orthorhombic Ge2N3H in Cmc21 by r2SCAN → electron effective mass m* 0.31 m_e
orthorhombic LiTaO3 in Pnma by PBEsol → electron effective mass m* 1.00 m_e
orthorhombic C8H6O5Zn in Pca21 by r2SCAN+rVV10 → electron effective mass m* 4.40 m_e
InRhF6 in R-3 by PBEsol → electron effective mass m* 2.29 m_e
orthorhombic K2AsH in Cmcm by r2SCAN+rVV10 → electron effective mass m* 0.30 m_e
wurtzite BeSe in P63mc by mTASK → electron effective mass m* 0.37 m_e
Cs6HCl3F2 in C2/m by r2SCAN+rVV10 → electron effective mass m* 0.70 m_e
orthorhombic Cs8Sb2Se in Immm by r2SCAN+rVV10 → electron effective mass m* 0.31 m_e
triclinic ScInTeS5 in P1 by PBEsol → electron effective mass m* 1.16 m_e
monoclinic Cs3TiCl6 in C2/c by r2SCAN+U+rVV10 → electron effective mass m* 21.00 m_e
tetragonal K2YbMgP2 in P-4m2 by r2SCAN+rVV10 → electron effective mass m* 0.49 m_e
tetragonal Li2HgSnTe4 in I-42m by r2SCAN+rVV10, without spin-orbit coupling, over all directions → electron effective mass m* 0.17 m_e